[LDA] Ag₃V (space group Pm3̄m, No. 221) (remark: another spin order may be lower): net magnetic moment = 3.35 μB/formula unit
[r²SCAN] SrPtSb (space group P63/mmc): net magnetic moment = 0.00 μB/formula unit